First-principles data

Task: estimate the DFT (r2SCAN) result for monoclinic ZnSr₂TeO₆ (C2/m).
Answer: electron band mass 0.37 mₑ

Q: What does DFT (PBEsol) give for trigonal AlBaGeH (P3m1)?
A: The electron band mass is 0.26 mₑ.

Task: estimate the GFN1-xTB (tight binding) result for monoclinic PbSi₃C₄ (Cm).
Answer: electron band mass 0.59 mₑ

Task: estimate the r2SCAN+rVV10 result for trigonal Tl₂TeO₆ (P321).
Answer: electron band mass 0.15 mₑ

Task: estimate the DFT (r2SCAN) result for tetragonal AlBAs₂ (P4̄m2) ((001) in-plane biaxial strain of +1%) (remark: doubtful).
Answer: electron band mass 0.21 mₑ

Task: estimate the DFT (PBE) result for zinc selenide.
Answer: electron band mass 0.10 mₑ
Measurements on ZnSe (F-43m) find an electron mass of 0.17 m_e (zincblende, 300 K, density-of-states).

Q: What does DFT (PBE) give for monoclinic PbSi₂N₄ (Cc)?
A: The electron band mass is 0.23 mₑ.

Q: What does DFT (PBE) give for sphalerite (zinc sulphide) (external pressure of 5 GPa)?
A: The electron band mass is 0.18 mₑ.
As measured, ZnS (cubic, F-43m) at ambient pressure has an electron mass of 0.34 m_e.

Task: estimate the r2SCAN+rVV10, without spin-orbit coupling result for rhombohedral HfCa₂P₂Br₂ (R3̄m).
Answer: electron band mass 0.45 mₑ

Task: estimate the WC result for fluorite cadmium fluoride (Fm3̄m) (external pressure of 5 GPa).
Answer: electron band mass 0.37 mₑ
Experimentally, CdF2 (Fm-3m) at ambient pressure has an electron mass of 0.4 m_e.

Task: estimate the DFT (LDA) result for cubic ordered Mg₀.₇₅Hg₀.₂₅Se (P4̄3m).
Answer: electron band mass 0.13 mₑ

Task: estimate the PW91 result for a freestanding sheet of ordered Sn₀.₅Ge₀.₅Se₀.₇₅S₁.₂₅.
Answer: electron band mass 0.38 mₑ

Q: What does DFT (PBE) give for ZnTe (F-43m) (-1.5% biaxial strain in the (110) plane)?
A: The electron band mass is 0.09 mₑ.
As measured, unstrained ZnTe (F-43m) has an electron mass of 0.12 m_e (average weighted mass).

Task: estimate the DFT (r2SCAN) result for SrLaON (P4/mmm).
Answer: electron band mass 0.40 mₑ

Task: estimate the WC result for rock-salt strontium telluride ((110) in-plane biaxial strain of +2.4%) (remark: doubtful).
Answer: electron band mass 0.35 mₑ

Task: estimate the DFT (PBEsol) result for cubic rubidium zinc fluoride (same cell size and shape as KZnF₃).
Answer: electron band mass 0.42 mₑ